tungsten trioxide (001) [P4/nmm]/SrTiN2(001) [P4/nmm] by r²SCAN+rVV10 -> minimum interfacial distance 2.46 angstrom
CrCsGeTe3 in P2_1/m by r²SCAN+rVV10 -> m*h,b 0.29 m_e, hole eff. mass (3° from [101]) 1.5 m_e, hole eff. mass (9° from [10−1]) 15 m_e
In2Ba2Si3O10S in Pca2_1 by DFT-r2SCAN -> C44 44.0 GPa, C55 54.1 GPa, C66 43.0 GPa
MgLaSn2 in P4/mmm by optB88-vdW -> minimum optical phonon frequency ω_min at the Γ point (imaginary modes negative) 61.65 cm-1
melt-quenched amorphous B44C8H18N30 (ρ = 1.921 g/cm³) by r²SCAN+rVV10 (remark: a learned potential made the glass) -> modulus of elasticity in tension 141.378 GPa, average CN 3.236, average nearest-neighbor bond length 1.503 angstrom, energy of formation from the elements -0.543 eV atom⁻¹, p 1.246 GPa
Ga2Ni3Mg in P6_3/mmc by DFT-r2SCAN -> spectral width of the indefinite-permittivity range 0.00 eV, average interband dielectric loss factor ε″ over the 800–2500 nm band 28
Cd3Sn2SSe4 in R3m, at the lattice parameters of Sn2Ge3SSe4 by HISS (remark: doubtful: it relaxed to a cell whose proportions differ from the given one's by over 8%) -> theoretical band gap Eg 0.88 eV
YSc4Ir5 in P4/mmm by DFT-PBEsol -> formation energy from the elements -0.95 eV atom⁻¹
CuRhCa2N in P4/mmm by DFT-r2SCAN -> ρλ product along the least favorable axis 39.5 ×10⁻¹⁶ Ω m²
CaAlSiO4(OH) in P212121, at 300 K by DFT-r2SCAN -> κL along a 8.2 W/mK, lattice thermal conductivity along [010] 6.5 W/mK, lattice part of the thermal conductivity along c 9.5 W/mK
KPSeS2 in Immm by r²SCAN+rVV10 -> formation energy from the elements -0.73 eV atom⁻¹
ordered Mg0.6Cd0.4S in R3m by vdW-DF-C09 -> theoretical band gap Eg 1.64 eV
magnesium pyrovanadate in P-1 by DFT-r2SCAN -> C11 170 GPa, C12 69.5 GPa, C13 68.3 GPa, C22 151 GPa, C23 42.1 GPa, C33 136 GPa
ordered Mg0.5Zn0.5Se in Cm, substitutional Al on the Mg site, 2a site at (0.25, 0, 0.74) by DFT-HSE06 -> (+1/0) level relative to the valence band maximum 2.96 eV, donor ionization energy (+1/0) 0.04 eV
Ru3W in P6_3/mmc by DFT-r2SCAN -> modulus of rigidity 176 GPa, modulus of elasticity in tension 449 GPa
Bi2NdO4I in P4/mmm, substitutional N on the O site by r²SCAN with HSE06 band edges -> unpaired electron count at charge +2 1, unpaired electron count at charge +1 0.00, unpaired electron count at charge 0 1, unpaired electron count at charge -1 0.00
LuCe3Te2SeS in Pm by DFT-PBEsol -> formation energy from the elements -1.58 eV atom⁻¹
TiBi2O5 in Cmc2_1 by DFT-PBEsol -> K0 48 GPa
AlInS3 in P6_3/mmc, biaxially strained by +2% in the (10-10) plane by DFT-PBEsol -> theoretical band gap Eg 0.98 eV
Ga8Pd3Ba3 in Immm by DFT-r2SCAN -> average volume per atom 22.6 Å³/atom
Li2SnGeBr6 in R3 by r²SCAN+rVV10 -> theoretical direct band gap 3.25 eV, theoretical band gap in the presence of spin-orbit coupling 3.07 eV
ScZn2 in P-62m by DFT-r2SCAN -> DOS near EF (about ±0.2 eV) 0.429 states/eV per atom
Ta2MgN4 in Cmcm by DFT-r2SCAN -> E_coh (SOC) 6.33 eV atom⁻¹
tau-Ni23B6 by DFT-r2SCAN -> d(log moment)/d(log volume) 2.21, K 238 GPa